Calculated properties

Task: estimate the r²SCAN result for Bi2InO5 [Pnma].
Answer: DOS at the Fermi level 0.18 per eV per atom